[PBEsol+DMFT] NbNi6Ge6 (P6/mmm): coefficient of the T-linear term in the electronic heat capacity = 22.97 mJ/(mol K²)
[DFT-r2SCAN] AuLaSi₂ (Cmcm): distance to the convex hull = 45 meV per atom, cohesive energy (E_coh) = 4.87 eV/atom, total DOS at the Fermi energy = 0.31 per eV per atom, unenhanced Sommerfeld coefficient γ = 2.92 mJ/(mol K²), crystal density = 7.97 g cm⁻³, formation energy with SOC = -0.709 eV/atom
[DFT-r2SCAN] Ga₂CuRh₄Ni (P4/mmm): distance to the convex hull = 9 meV per atom, cohesive energy (E_coh) = 4.91 eV/atom, total DOS at the Fermi energy = 0.47 per eV per atom, unenhanced Sommerfeld coefficient γ = 8.80 mJ/(mol K²), crystal density = 10.73 g cm⁻³
[r²SCAN, harmonic, at constant volume] Pb₄Rb₂O₇ (P-1), element: Rb: harmonic heat capacity at 298 K by r2SCAN = 281 J/(mol K)
[r²SCAN+rVV10] ZrTe5 (Cmcm): phonon entropy at 50 K = 51.0 J/(mol K), phonon entropy at 100 K = 119.4 J/(mol K), phonon entropy at 200 K = 210.6 J/(mol K), phonon entropy at 298 K = 267.6 J/(mol K), phonon entropy at 600 K = 370.2 J/(mol K), phonon entropy at 1000 K = 446.4 J/(mol K) [expt.: standard entropy 265.7 J/(mol K) (298.15 K)]
[DFT-r2SCAN] ReAgCl₆ (R-3): distance to the convex hull = 0.0 meV per atom, cohesive energy (E_coh) = 3.05 eV/atom, total DOS at the Fermi energy = 0.47 per eV per atom, unenhanced Sommerfeld coefficient γ = 8.80 mJ/(mol K²), crystal density = 4.47 g cm⁻³, formation energy with SOC = -0.770 eV/atom
[DFT-r2SCAN] BaSrPdSi3 (Fmmm): distance to the convex hull = 14 meV per atom, cohesive energy (E_coh) = 4.32 eV/atom, total DOS at the Fermi energy = 0.51 per eV per atom, unenhanced Sommerfeld coefficient γ = 7.20 mJ/(mol K²), crystal density = 4.71 g cm⁻³
[DFT-r2SCAN] RuSrN₃ (P2/m): phonon entropy at 50 K = 10.0 J/(mol K), phonon entropy at 100 K = 33.5 J/(mol K), phonon entropy at 200 K = 78.0 J/(mol K), phonon entropy at 298 K = 113.0 J/(mol K), phonon entropy at 600 K = 186.0 J/(mol K), phonon entropy at 1000 K = 245.5 J/(mol K)